DFT results

According to r2SCAN+U, the bismuth copper chromium oxide BiCuCr$_{2}$O$_{8}$ in I$\bar{4}$m2 has an electrons per atom (filled shells, Bi 6s) of 1.7, a band centre from the valence band top (filled shells, Bi 6s) of -8.55 eV, an electrons per atom (filled shells, Bi 6p) of 1.0, a band centre from the valence band top (filled shells, Bi 6p) of -5.61 eV, an electrons per atom (filled shells, Cu 3d) of 9.8 and a band centre from the valence band top (filled shells, Cu 3d) of -0.45 eV.

At the r2SCAN meta-GGA level, Sr2GaSn in P21/m shows an electrons per atom (filled shells, Ga 4s) of 1.5, a band centre from the Fermi level (filled shells, Ga 4s) of -5.62 eV, an electrons per atom (filled shells, Ga 4p) of 2.8, a band centre from the Fermi level (filled shells, Ga 4p) of -1.32 eV, an electrons per atom (filled shells, Sn 5s) of 1.5 and a band centre from the Fermi level (filled shells, Sn 5s) of -6.97 eV.

At the r2SCAN meta-GGA level, the yttrium carbide Y$_{4}$C$_{5}$ in Pbam shows an electrons per atom (filled shells, Y 4d) of 1.9, a band centre from the Fermi level (filled shells, Y 4d) of -2.86 eV, an electrons per atom (filled shells, C 2p) of 3.2 and a band centre from the Fermi level (filled shells, C 2p) of -4.00 eV.

According to r2SCAN meta-GGA, Mn2NiCuN in P4/mmm has an electrons per atom (filled shells, N 2p) of 4.4 and a band centre from the Fermi level (filled shells, N 2p) of -6.53 eV.

At the r2SCAN meta-GGA level, EuRuP$_{2}$O$_{8}$ in C2/m shows an electrons per atom (filled shells, P 3p) of 1.0, a band centre from the Fermi level (filled shells, P 3p) of -7.26 eV, an electrons per atom (filled shells, O 2p) of 5.0 and a band centre from the Fermi level (filled shells, O 2p) of -5.09 eV.

According to r2SCAN meta-GGA, HfTa$_{2}$Nb$_{2}$ intermetallic in R$\bar{3}$m has an electrons per atom (filled shells, Hf 5d) of 3.0, a band centre from the Fermi level (filled shells, Hf 5d) of -1.67 eV, an electrons per atom (filled shells, Ta 5d) of 3.9, a band centre from the Fermi level (filled shells, Ta 5d) of -1.62 eV, an electrons per atom (filled shells, Nb 4d) of 4.4 and a band centre from the Fermi level (filled shells, Nb 4d) of -1.58 eV.

According to r2SCAN meta-GGA, Sr3Ga10TiO20 in C2/m has an electrons per atom (filled shells, Ga 4s) of 0.5, a band centre from the valence band top (filled shells, Ga 4s) of -5.45 eV, an electrons per atom (filled shells, Ga 4p) of 0.8, a band centre from the valence band top (filled shells, Ga 4p) of -3.20 eV, an electrons per atom (filled shells, Ti 3d) of 1.9 and a band centre from the valence band top (filled shells, Ti 3d) of -3.01 eV.

At the r2SCAN+rVV10 level, C$_{15}$H$_{8}$N$_{2}$OS in P2$_{1}$ shows an electrons per atom (filled shells, N 2p) of 3.5, a band centre from the valence band top (filled shells, N 2p) of -3.48 eV, an electrons per atom (filled shells, S 3p) of 3.8 and a band centre from the valence band top (filled shells, S 3p) of -3.53 eV.

At the r2SCAN meta-GGA level, BaAg$_{5}$In$_{7}$ intermetallic in Imm2 shows an electrons per atom (filled shells, In 5p) of 2.2 and a band centre from the Fermi level (filled shells, In 5p) of -3.25 eV.

According to r2SCAN+rVV10, Tl3TiBr7 in Cm has an electrons per atom (filled shells, Tl 6s) of 1.9, a band centre from the valence band top (filled shells, Tl 6s) of -3.65 eV, an electrons per atom (filled shells, Tl 6p) of 0.8, an electrons per atom (filled shells, Ti 3d) of 2.5, a band centre from the valence band top (filled shells, Ti 3d) of -2.86 eV and an electrons per atom (filled shells, Br 4p) of 5.3.

At the r2SCAN meta-GGA level, LiYW2O8 in P2/c shows an electrons per atom (filled shells, Y 4d) of 1.1, a band centre from the valence band top (filled shells, Y 4d) of -2.88 eV, an electrons per atom (filled shells, W 5d) of 3.0, a band centre from the valence band top (filled shells, W 5d) of -3.88 eV, an electrons per atom (filled shells, O 2p) of 4.8 and a band centre from the valence band top (filled shells, O 2p) of -2.13 eV.

According to r2SCAN meta-GGA, Rh₂ErGe₂ in I4/mmm has an electrons per atom (filled shells, Ge 4p) of 2.8 and a band centre from the Fermi level (filled shells, Ge 4p) of -4.10 eV.

According to r2SCAN+U, cesium neptunate (Cs$_{2}$NpO$_{4}$) in I4/mmm has an electrons per atom (filled shells, O 2p) of 4.7 and a band centre from the valence band top (filled shells, O 2p) of -2.06 eV.

According to r2SCAN meta-GGA, the yttrium aluminum silicide Y$_{3}$Al$_{2}$Si$_{4}$ in C2/m has an electrons per atom (filled shells, Y 4d) of 2.3, a band centre from the Fermi level (filled shells, Y 4d) of -2.77 eV, an electrons per atom (filled shells, Al 3p) of 2.2, a band centre from the Fermi level (filled shells, Al 3p) of -4.06 eV, an electrons per atom (filled shells, Si 3p) of 3.0 and a band centre from the Fermi level (filled shells, Si 3p) of -4.12 eV.

At the r2SCAN meta-GGA level, CaLaPd$_{2}$Al$_{4}$ intermetallic in Amm2 shows an electrons per atom (filled shells, Al 3p) of 2.3 and a band centre from the Fermi level (filled shells, Al 3p) of -2.60 eV.

At the r2SCAN+rVV10 level, Sn$_{3}$Bi$_{2}$Te$_{2}$S$_{4}$ in R$\bar{3}$m shows an electrons per atom (filled shells, Te 5s) of 1.9, a band centre from the valence band top (filled shells, Te 5s) of -11.21 eV, an electrons per atom (filled shells, Te 5p) of 4.3, a band centre from the valence band top (filled shells, Te 5p) of -2.78 eV, an electrons per atom (filled shells, S 3p) of 4.6 and a band centre from the valence band top (filled shells, S 3p) of -3.51 eV.

According to r2SCAN meta-GGA, SnNb$_{4}$C$_{2}$Sb in P$\bar{6}$m2 has an electrons per atom (filled shells, C 2p) of 3.2, a band centre from the Fermi level (filled shells, C 2p) of -4.71 eV, an electrons per atom (filled shells, Sb 5s) of 1.5, a band centre from the Fermi level (filled shells, Sb 5s) of -10.35 eV, an electrons per atom (filled shells, Sb 5p) of 3.4 and a band centre from the Fermi level (filled shells, Sb 5p) of -4.09 eV.

According to r2SCAN+U, K3Sr2PuO6 in C2/m has an electrons per atom (filled shells, K 3p) of 6.0, a band centre from the valence band top (filled shells, K 3p) of -12.95 eV, an electrons per atom (filled shells, Pu 6d) of 1.6, a band centre from the valence band top (filled shells, Pu 6d) of -2.59 eV, an electrons per atom (filled shells, Pu 5f) of 4.6 and a band centre from the valence band top (filled shells, Pu 5f) of -1.48 eV.

At the r2SCAN+rVV10 level, the potassium sodium magnesium hydride KNa$_{2}$Mg$_{2}$H$_{7}$ in I4/mmm shows an electrons per atom (filled shells, K 3p) of 6.0, a band centre from the valence band top (filled shells, K 3p) of -12.70 eV, an electrons per atom (filled shells, H 1s) of 1.6 and a band centre from the valence band top (filled shells, H 1s) of -1.78 eV.

At the r2SCAN+rVV10 level, the thallium lead chloride Tl$_{2}$PbCl$_{8}$ in C2/m shows an electrons per atom (filled shells, Tl 6s) of 1.1, a band centre from the valence band top (filled shells, Tl 6s) of -5.99 eV, an electrons per atom (filled shells, Tl 6p) of 1.3, an electrons per atom (filled shells, Pb 6s) of 2.0, a band centre from the valence band top (filled shells, Pb 6s) of -5.85 eV and an electrons per atom (filled shells, Pb 6p) of 1.2.

At the r2SCAN meta-GGA level, TiNiCuIn intermetallic in F$\bar{4}$3m shows an electrons per atom (filled shells, Ti 3d) of 3.0, a band centre from the Fermi level (filled shells, Ti 3d) of -1.92 eV, an electrons per atom (filled shells, Ni 3d) of 8.9, a band centre from the Fermi level (filled shells, Ni 3d) of -1.93 eV, an electrons per atom (filled shells, Cu 3d) of 9.7 and a band centre from the Fermi level (filled shells, Cu 3d) of -3.51 eV.

At the r2SCAN meta-GGA level, BiSc(PO4)2 in P-3m1 shows an electrons per atom (filled shells, Bi 6s) of 1.9, a band centre from the valence band top (filled shells, Bi 6s) of -8.46 eV, an electrons per atom (filled shells, Bi 6p) of 1.1, a band centre from the valence band top (filled shells, Bi 6p) of -3.79 eV, an electrons per atom (filled shells, Sc 3d) of 1.1 and a band centre from the valence band top (filled shells, Sc 3d) of -3.92 eV.

At the r2SCAN meta-GGA level, the copper titanium sulfide Cu$_{2}$TiS$_{4}$ in Imma shows an electrons per atom (filled shells, Cu 3d) of 9.5, a band centre from the Fermi level (filled shells, Cu 3d) of -2.75 eV, an electrons per atom (filled shells, Ti 3d) of 2.6, a band centre from the Fermi level (filled shells, Ti 3d) of -3.01 eV, an electrons per atom (filled shells, S 3p) of 4.7 and a band centre from the Fermi level (filled shells, S 3p) of -3.34 eV.

At the r2SCAN meta-GGA level, Zr2Pt3Au3 in R32 shows an electrons per atom (filled shells, Zr 4d) of 3.0, a band centre from the Fermi level (filled shells, Zr 4d) of -3.08 eV, an electrons per atom (filled shells, Pt 5d) of 9.0, a band centre from the Fermi level (filled shells, Pt 5d) of -3.51 eV, an electrons per atom (filled shells, Au 5d) of 9.6 and a band centre from the Fermi level (filled shells, Au 5d) of -4.98 eV.